Calculations on BaSrFe2C6 [Fm-3m] with HSE06 (remark: another spin order may be lower) yield a magnetic moment per formula unit of 8.16 μB. Calculations on Mg2VO3 [C2/m] with HISS yield a total spin moment of 0.00 μB/formula unit. Calculations on alpha-LiAlH4 [P21/c] with r²SCAN yield a total magnetic moment of 0.00 μB/formula unit. Calculations on CoFe7 [Fm-3m] with rVV10 (remark: another spin order may be lower) yield a total magnetic moment of 8.45 μB/formula unit. Calculations on TlFeO3 [R-3c] with PBEsol (remark: another spin order may be lower) yield a total spin moment per formula unit of 3.16 μB. With r²SCAN, we obtain for ZrTiMoO6 [P1] (remark: another spin order may be lower) a total spin moment of 2.00 μB per formula unit. Calculations on BaCu4Sn2 [R-3m] with r²SCAN yield a net moment per formula unit of 0.00 μB. With r²SCAN+rVV10, we obtain for Sn2IF3 [Cmcm] a magnetic moment per formula unit of 0.00 μB. With HISS, we obtain for wolframite NiWO4 (remark: not the ground state) a net moment m per formula unit of 2.00 Bohr magnetons. With r²SCAN, we obtain for CsNbS2 [P63/mmc] a net moment m per formula unit of 0.00 Bohr magnetons. Calculations on Tb2ThNi2 [C2/m] with BEEF-vdW (remark: 4f moments left out) yield a net moment m per formula unit of 0.00 Bohr magnetons. Calculations on chalcopyrite ZnSiAs2 with r²SCAN yield a total magnetic moment of 0.00 μB/formula unit.